DFT results

When Ga₂Ti₂Y [#139] is calculated with r²SCAN, the Y 4d orbital occupancy per atom is 2.0, the occupied Y 4d band centre relative to EF is -1.72 eV, the Ti 3d orbital occupancy per atom is 2.8, the occupied Ti 3d band centre relative to EF is -1.19 eV, the Ga 4s orbital occupancy per atom is 1.1 and the occupied Ga 4s band centre relative to EF is -6.58 eV.